First-principles data

CrSbO4 [Cmmm] by r2SCAN+U → Debye sound velocity 4.82 km/s, maximum sound velocity over all directions 9.28 km/s, lowest elastic wave velocity along any direction 2.81 km/s, acoustic impedance Z (polycrystal) 48.2 MRayl, amorphous limit of the lattice thermal conductivity at room temperature from the Cahill model 1.43 W/m·K
CaGeO3 [P-1] by r2SCAN → Debye sound velocity 3.32 km/s, maximum sound velocity over all directions 6.71 km/s, lowest elastic wave velocity along any direction 2.10 km/s, acoustic impedance Z (polycrystal) 22.0 MRayl, amorphous limit of the lattice thermal conductivity at room temperature from the Cahill model 1.00 W/m·K